Crystal  Symmetry  System  Method  Remark  Result  experiment
H5NBr2  Imm2  -  rVV10  -  lowest optical phonon at the zone centre (negative if imaginary) 62.73 cm⁻¹  -
TaLaBa2O6  P21/c, no. 14  -  r²SCAN  -  hole mass (at 10° from the normal to the ab plane) 2.6 m_e; hole mass (at 10° from a) 2.8 m_e; hole mass (along b) 5.1 m_e  -
P63/mmc Ti(0001) on R3m InSe(0001)  -  -  r2SCAN+rVV10  this method failed a lab check: work of separation  work of separation 2.30 J/m²  -
ordered Ge0.5Si0.5S2  I-4, no. 82  electron transport  r2SCAN with spin–orbit coupling  -  highest power factor over relaxation time (300 K) 4.5 ×10¹⁰ W/(m K² s); highest power factor over relaxation time (600 K) 12 ×10¹⁰ W/(m K² s); highest power factor over relaxation time (900 K) 21 ×10¹⁰ W/(m K² s)  -
AlAu4Y2Ca  R-3m, no. 166  -  r²SCAN  -  states at the Fermi level 0.47 per eV per atom  -
Bi3Sr4Ba2O2  I4/mmm, no. 139  -  r2SCAN+rVV10  -  states at the Fermi level per eV per atom of its element (Ba 5d) 0.22; states at the Fermi level per eV per atom of its element (Sr 4d) 0.16; states at the Fermi level per eV per atom of its element (Bi 6s) 0.002; states at the Fermi level per eV per atom of its element (Bi 6p) 1.31; states at the Fermi level per eV per atom of its element (O 2p) 0.074  -
Zr8NO2  -  (10-10)-cut slab, film thickness ~12 Å, plane indexed on the ordered lattice, Se replacing the outermost O atoms  vdW-DF  -  theoretical band gap 0.00 eV  -
tetragonal hafnium(IV) oxide  -  (001) biaxial strain, ε = -1.2%  r²SCAN  -  lowest optical phonon at the zone centre (negative if imaginary) 94.05 cm⁻¹; mean lattice thermal conductivity at 300 K 5.821 W/(m K); lattice thermal conductivity across the c axis at 300 K 6.366 W/(m K); lattice thermal conductivity along the c axis at 300 K 4.731 W/(m K); mean lattice thermal conductivity at 300 K with a single isotope of each element 5.827 W/(m K)  unstrained HfO2 (phase not stated): thermal conductivity = 1.67 W/(m K) (311 K), thermal conductivity = 1.1 W/(m K) (298 K), thermal conductivity = 1.7 W/(m K)
Sc5Sn3 on InAlP2(001)  -  -  r2SCAN with HSE06 band edges  this method failed its lab check  electron barrier 1.21 eV; hole barrier 1.02 eV  -
Pt2Sn3Se10  P-3m1, no. 164  (0001) biaxial strain, ε = +2%  rev-vdW-DF2  -  volume 24.1 Å³ per atom  -
scheelite-type sodium technetate(VII)  I41/a, no. 88  electron transport  HSE06 with spin–orbit coupling  -  Seebeck coefficient at 300 K (doping 1e+18 per cm³) -622 μV/K; Seebeck coefficient at 300 K (doping 1e+19 per cm³) -424 μV/K; Seebeck coefficient at 300 K (doping 1e+20 per cm³) -232 μV/K; Seebeck coefficient at 300 K (doping 1e+21 per cm³) -74 μV/K  -
SnGaTi4C2  P-6m2, no. 187  -  r²SCAN  -  states at Fermi level with spin-orbit coupling 0.32 per eV per atom  -
PtCo4Mn  P2/m, no. 10  uniaxially strained by +4.5% along [100]  PBEsol  -  volume 11.9 Å³ per atom  -
Cu9Se8  R3m  -  r²SCAN  -  resistivity times mean free path along worst axis 20.1 ×10⁻¹⁶ Ω m²  -
PtSBr2  P21/m  -1% biaxial strain in the (100) plane  r2SCAN+rVV10  -  lowest optical phonon at the zone centre (negative if imaginary) 35.74 cm⁻¹  -
ZnRu2U  P4/mmm, no. 123  -  r²SCAN  -  unscreened plasma energy of free electrons 3.66 eV; least unscreened plasma energy over polarisations 3.13 eV; lowest plasmon 16.43 eV; sunlight absorbed by an opaque piece 41 %; daylight through a 10 nm film 15 %; width of hyperbolic range 0.00 eV  -